Simulation summary

formula, symmetry, functional, result
bismuth indium sulfide BiInS3, P21/m, PBEsol, cell volume V 247.7 Å³; number of atoms in the cell 10
TaCoSi, Pnma, r2SCAN, volume of the conventional unit cell (12 atoms) 156.4 Å³
Ir4Cu3, R3, PBEsol, unit cell volume (hexagonal axes) 274.4 Å³; number of atoms in the cell 21
niobium vanadium nitride NbVN2, Imm2, MACE-MPA-0 (machine-learned potential), volume of the conventional unit cell (Z = 2) 79.81 Å³
intermetallic Mn4FeGa3, P4/mmm, r2SCAN, cell volume V 108.1 Å³; number of atoms in the cell 8
rhodium silver telluride RhAgTe4, P2/m, SevenNet-0 (machine-learned potential), cell volume (6 atoms) 162.4 Å³; volume per atom 27.07 Å³
lanthanum scandium aluminum oxide La2ScAlO6, P21/c, r2SCAN, unit cell volume 241.8 Å³; number of formula units Z 2; volume per atom 12.09 Å³
vanadium telluride VTe, P4/nmm, r2SCAN+rVV10, unit-cell volume (Z = 2) 101.8 Å³